r²SCAN+rVV10 gives trigonal calcium tin iodide Ca2SnI3 (space group P3m1, no. 156) a formation energy of -1.5 eV per atom.
HSE06 predicts that the (210) face of cubic zirconium oxide sulfide (space group P213, no. 198) (O termination above O and S, from the bulk band edges) has a surface ionization energy of 7.1 eV.